First-principles data

Task: estimate the r²SCAN result for orthorhombic Y₂CuSn₄ intermetallic (Amm2).
Answer: n(Sn 5p) per atom summed over filled states 2.8 and DOS-weighted average of E − EF over occupied Sn 5p states -3.01 eV

Task: estimate the r²SCAN+rVV10 result for orthorhombic thallium silver tantalum sulfide (TlAg₂TaS₄) (Ama2).
Answer: n(S 3p) per atom summed over filled states 4.6 and S 3p-band center vs. VBM (occupied states) -2.70 eV

Q: What does r²SCAN give for Ba3MgSb2O9 (P-3m1)?
A: The n(Ba 5p) per atom summed over filled states is 5.9, the Ba 5p-band center vs. VBM (occupied states) is -10.17 eV, the n(Sb 5s) per atom summed over filled states is 0.7, the Sb 5s-band center vs. VBM (occupied states) is -7.96 eV, the n(Sb 5p) per atom summed over filled states is 1.1 and the Sb 5p-band center vs. VBM (occupied states) is -4.49 eV.

Task: estimate the r²SCAN result for cubic lanthanum manganese phosphide (LaMn₄P₁₂) (Im-3).
Answer: n(La 5d) per atom summed over filled states 2.2, DOS-weighted average of E − EF over occupied La 5d states -4.86 eV, n(La 4f) per atom summed over filled states 0.3, DOS-weighted average of E − EF over occupied La 4f states -2.04 eV, n(Mn 3d) per atom summed over filled states 5.9 and DOS-weighted average of E − EF over occupied Mn 3d states -2.47 eV

Q: What does r²SCAN+rVV10 give for triclinic Tl₂AsHSe₄ (P1)?
A: The n(H 1s) per atom summed over filled states is 0.6, the H 1s-band center vs. VBM (occupied states) is -5.56 eV, the n(Se 4p) per atom summed over filled states is 4.3 and the Se 4p-band center vs. VBM (occupied states) is -2.48 eV.

Q: What does r²SCAN+U give for Ni3PtO2(BO3)2 (C2/m)?
A: The n(Ni 3d) per atom summed over filled states is 8.2, the Ni 3d-band center vs. VBM (occupied states) is -2.57 eV, the n(Pt 5d) per atom summed over filled states is 7.7, the Pt 5d-band center vs. VBM (occupied states) is -3.63 eV, the n(B 2p) per atom summed over filled states is 1.0 and the B 2p-band center vs. VBM (occupied states) is -5.07 eV.

Task: estimate the r²SCAN result for rhombohedral MgHf₂Rh₄Zn intermetallic (R-3m).
Answer: n(Hf 5d) per atom summed over filled states 3.0, DOS-weighted average of E − EF over occupied Hf 5d states -3.33 eV, n(Rh 4d) per atom summed over filled states 8.5, DOS-weighted average of E − EF over occupied Rh 4d states -3.11 eV, n(Zn 3d) per atom summed over filled states 10 and DOS-weighted average of E − EF over occupied Zn 3d states -7.37 eV

Q: What does r²SCAN+rVV10 give for rhombohedral Sn₂Ge₄Te₇ (R-3m)?
A: The n(Te 5s) per atom summed over filled states is 1.8, the DOS-weighted average of E − EF over occupied Te 5s states is -11.28 eV, the n(Te 5p) per atom summed over filled states is 4.1 and the DOS-weighted average of E − EF over occupied Te 5p states is -2.88 eV.

Task: estimate the r²SCAN result for monoclinic yttrium copper selenide (Y₃CuSe₂) (C2/m).
Answer: n(Y 4d) per atom summed over filled states 2.2, DOS-weighted average of E − EF over occupied Y 4d states -2.67 eV, n(Cu 3d) per atom summed over filled states 9.7, DOS-weighted average of E − EF over occupied Cu 3d states -3.32 eV, n(Se 4p) per atom summed over filled states 4.6 and DOS-weighted average of E − EF over occupied Se 4p states -4.67 eV

Q: What does r²SCAN give for monoclinic NiSbTe (P2₁/c)?
A: The n(Ni 3d) per atom summed over filled states is 8.9, the DOS-weighted average of E − EF over occupied Ni 3d states is -2.44 eV, the n(Sb 5s) per atom summed over filled states is 1.8, the DOS-weighted average of E − EF over occupied Sb 5s states is -9.51 eV, the n(Sb 5p) per atom summed over filled states is 3.2 and the DOS-weighted average of E − EF over occupied Sb 5p states is -3.63 eV.

Q: What does r²SCAN give for monoclinic potassium protactinium titanium oxide (KPaTiO₅) (C2/c)?
A: The n(Ti 3d) per atom summed over filled states is 2.0, the Ti 3d-band center vs. VBM (occupied states) is -2.36 eV, the n(O 2p) per atom summed over filled states is 4.7 and the O 2p-band center vs. VBM (occupied states) is -1.76 eV.

Task: estimate the r²SCAN result for hexagonal SmCuSn intermetallic (P6₃mc).
Answer: n(Sm 5d) per atom summed over filled states 2.3, DOS-weighted average of E − EF over occupied Sm 5d states -2.52 eV, n(Cu 3d) per atom summed over filled states 9.7, DOS-weighted average of E − EF over occupied Cu 3d states -3.29 eV, n(Sn 5s) per atom summed over filled states 1.4 and DOS-weighted average of E − EF over occupied Sn 5s states -7.86 eV

Q: What does r²SCAN give for orthorhombic Mg₂NiZn₂ intermetallic (Ibam)?
A: The n(Ni 3d) per atom summed over filled states is 9.1, the DOS-weighted average of E − EF over occupied Ni 3d states is -1.87 eV, the n(Zn 3d) per atom summed over filled states is 10 and the DOS-weighted average of E − EF over occupied Zn 3d states is -7.63 eV.

Task: estimate the r²SCAN result for monoclinic lithium actinium platinum oxide (LiAc₂PtO₆) (P2₁/c).
Answer: n(O 2p) per atom summed over filled states 4.8 and DOS-weighted average of E − EF over occupied O 2p states -2.68 eV

Q: What does r²SCAN give for ZrV6Sn6 (P6/mmm)?
A: The n(Sn 5p) per atom summed over filled states is 2.9 and the DOS-weighted average of E − EF over occupied Sn 5p states is -3.20 eV.

Task: estimate the r²SCAN result for tetragonal La₂IrPdAs₂O₂ (P-4m2).
Answer: n(O 2p) per atom summed over filled states 4.7 and DOS-weighted average of E − EF over occupied O 2p states -4.32 eV

Task: estimate the r²SCAN result for trigonal strontium scandium tantalum oxide (Sr₃ScTa₂O₉) (P-3m1).
Answer: n(Sc 3d) per atom summed over filled states 1.3, DOS-weighted average of E − EF over occupied Sc 3d states -6.28 eV, n(Ta 5d) per atom summed over filled states 2.6, DOS-weighted average of E − EF over occupied Ta 5d states -7.18 eV, n(O 2p) per atom summed over filled states 5.1 and DOS-weighted average of E − EF over occupied O 2p states -6.23 eV

Task: estimate the r²SCAN+rVV10 result for orthorhombic rubidium thallium chloride (RbTl₄Cl₅) (Immm).
Answer: n(Rb 4p) per atom summed over filled states 6.0, Rb 4p-band center vs. VBM (occupied states) -9.64 eV, n(Tl 6s) per atom summed over filled states 1.9, Tl 6s-band center vs. VBM (occupied states) -3.51 eV, n(Tl 6p) per atom summed over filled states 0.7 and n(Cl 3p) per atom summed over filled states 5.5

Q: What does r²SCAN give for hexagonal Sc₆MnAl₂ intermetallic (P-62m)?
A: The n(Sc 3d) per atom summed over filled states is 1.8, the DOS-weighted average of E − EF over occupied Sc 3d states is -1.21 eV, the n(Mn 3d) per atom summed over filled states is 5.6, the DOS-weighted average of E − EF over occupied Mn 3d states is -3.03 eV, the n(Al 3p) per atom summed over filled states is 2.7 and the DOS-weighted average of E − EF over occupied Al 3p states is -1.81 eV.

Task: estimate the r²SCAN result for tetragonal V₅Pd₄Pt intermetallic (P4/mmm).
Answer: n(V 3d) per atom summed over filled states 3.8, DOS-weighted average of E − EF over occupied V 3d states -1.68 eV, n(Pd 4d) per atom summed over filled states 9.2, DOS-weighted average of E − EF over occupied Pd 4d states -3.84 eV, n(Pt 5d) per atom summed over filled states 8.8 and DOS-weighted average of E − EF over occupied Pt 5d states -4.38 eV

Q: What does r²SCAN give for tetragonal ZrPd₅Zn₄ intermetallic (P4/mmm)?
A: The n(Zr 4d) per atom summed over filled states is 3.0, the DOS-weighted average of E − EF over occupied Zr 4d states is -2.19 eV, the n(Pd 4d) per atom summed over filled states is 9.5, the DOS-weighted average of E − EF over occupied Pd 4d states is -3.42 eV, the n(Zn 3d) per atom summed over filled states is 10 and the DOS-weighted average of E − EF over occupied Zn 3d states is -7.50 eV.

Task: estimate the r²SCAN+rVV10 result for Ba3MnU2S9 (P-3m1).
Answer: n(Ba 5p) per atom summed over filled states 6.0, Ba 5p-band center vs. VBM (occupied states) -13.16 eV, n(Mn 3d) per atom summed over filled states 5.3, Mn 3d-band center vs. VBM (occupied states) -2.70 eV, n(U 6d) per atom summed over filled states 2.9 and n(U 5f) per atom summed over filled states 2.9

Q: What does r²SCAN give for orthorhombic Ba₆Mg₅Zn intermetallic (Cmmm)?
A: The n(Ba 5p) per atom summed over filled states is 6.0, the DOS-weighted average of E − EF over occupied Ba 5p states is -14.23 eV, the n(Zn 3d) per atom summed over filled states is 10 and the DOS-weighted average of E − EF over occupied Zn 3d states is -7.15 eV.

Task: estimate the r²SCAN result for Pd6GeBi2 (Immm).
Answer: n(Pd 4d) per atom summed over filled states 9.3, DOS-weighted average of E − EF over occupied Pd 4d states -3.17 eV, n(Ge 4s) per atom summed over filled states 1.4, DOS-weighted average of E − EF over occupied Ge 4s states -9.63 eV, n(Ge 4p) per atom summed over filled states 2.7 and DOS-weighted average of E − EF over occupied Ge 4p states -4.32 eV

Q: What does r²SCAN+rVV10 give for monoclinic cesium manganese neptunium sulfide (CsMnNpS₃) (P2₁/m)?
A: The n(Cs 5p) per atom summed over filled states is 6.0, the Cs 5p-band center vs. VBM (occupied states) is -9.40 eV, the n(Mn 3d) per atom summed over filled states is 5.4, the Mn 3d-band center vs. VBM (occupied states) is -3.70 eV, the n(Np 6d) per atom summed over filled states is 2.0 and the n(Np 5f) per atom summed over filled states is 4.2.

Q: What does r²SCAN give for tetragonal Ag₉Zn₂In intermetallic (P4/mmm)?
A: The n(Ag 4d) per atom summed over filled states is 9.9, the DOS-weighted average of E − EF over occupied Ag 4d states is -5.05 eV, the n(Zn 3d) per atom summed over filled states is 10, the DOS-weighted average of E − EF over occupied Zn 3d states is -7.68 eV, the n(In 5s) per atom summed over filled states is 1.4 and the DOS-weighted average of E − EF over occupied In 5s states is -5.91 eV.

Q: What does r²SCAN give for triclinic palladium platinum germanide (Pd₆Pt₂Ge) (P-1)?
A: The n(Ge 4p) per atom summed over filled states is 2.6 and the DOS-weighted average of E − EF over occupied Ge 4p states is -4.57 eV.

Task: estimate the r²SCAN result for orthorhombic SrPdAl intermetallic (Pbcm).
Answer: n(Pd 4d) per atom summed over filled states 9.5, DOS-weighted average of E − EF over occupied Pd 4d states -3.46 eV, n(Al 3p) per atom summed over filled states 2.5 and DOS-weighted average of E − EF over occupied Al 3p states -2.58 eV

Task: estimate the r²SCAN result for orthorhombic Ca₂MnGa₃ intermetallic (Cmcm).
Answer: n(Mn 3d) per atom summed over filled states 5.5, DOS-weighted average of E − EF over occupied Mn 3d states -3.34 eV, n(Ga 4s) per atom summed over filled states 1.3, DOS-weighted average of E − EF over occupied Ga 4s states -6.31 eV, n(Ga 4p) per atom summed over filled states 2.7 and DOS-weighted average of E − EF over occupied Ga 4p states -2.60 eV

Q: What does r²SCAN give for orthorhombic Ti₃V₂Mo₃ intermetallic (Immm)?
A: The n(Ti 3d) per atom summed over filled states is 2.8, the DOS-weighted average of E − EF over occupied Ti 3d states is -1.47 eV, the n(V 3d) per atom summed over filled states is 3.9, the DOS-weighted average of E − EF over occupied V 3d states is -1.47 eV, the n(Mo 4d) per atom summed over filled states is 5.5 and the DOS-weighted average of E − EF over occupied Mo 4d states is -1.86 eV.

Q: What does r²SCAN give for tetragonal lanthanum nickel copper germanide (LaNiCuGe₂) (P4/nmm)?
A: The n(La 5d) per atom summed over filled states is 2.3, the DOS-weighted average of E − EF over occupied La 5d states is -2.77 eV, the n(La 4f) per atom summed over filled states is 0.2, the DOS-weighted average of E − EF over occupied La 4f states is -1.83 eV, the n(Ni 3d) per atom summed over filled states is 8.8 and the DOS-weighted average of E − EF over occupied Ni 3d states is -2.13 eV.

Task: estimate the r²SCAN result for hexagonal Gd₃Mg₃Hg₂Zn intermetallic (P-62m).
Answer: n(Zn 3d) per atom summed over filled states 10 and DOS-weighted average of E − EF over occupied Zn 3d states -7.34 eV